DFT results

With DFT (PBE), we obtain for SnWO4 in I41md (remark: doubtful: the cell and its end members may not have kept one structure) a mixing energy relative to SnO2 and WO2 in the P42/mnm structure of 59.87 meV per atom.